Simulation summary

Bi3SbTe6 in Cm by PET-OMAD-S+D3(BJ) (machine-learned potential) → unit cell volume (Z = 2) 621.6 Å³, volume per atom 31.08 Å³
BaO2 in Cmcm by SevenNet-l3i5 (machine-learned potential) → unit cell volume 261.3 Å³, number of formula units Z 4
Sr2CaBi2 in Ibam by r2SCAN+rVV10 → unit cell volume 788.8 Å³, number of formula units Z 4
Ba2SrTi3O9 in P3m1 by rigid-ion Morse (force field) (remark: doubtful) → unit cell volume 188.7 Å³, number of atoms in the cell 15, volume per atom 12.58 Å³
MgRhCuZn in Pmmm by DFT (PBEsol) → unit cell volume (Z = 1) 54.16 Å³, volume per atom 13.54 Å³
Li2O in P42/mnm by MACE-MPA-0 (machine-learned potential) → unit cell volume 59.08 Å³, number of atoms in the cell 6
Cd5HgS2Se4 in P1 by Stillinger-Weber (force field) → unit cell volume 321.2 Å³, number of formula units Z 1
BaAg2Ge2 in I4/mmm by WC → unit cell volume (10 atoms) 222.5 Å³